- Dy2Pd2Pb (space group P4/mbm, No. 127): GGA-PBE (remark: 4f moments left out) magnetic moment 0.00 μB/formula unit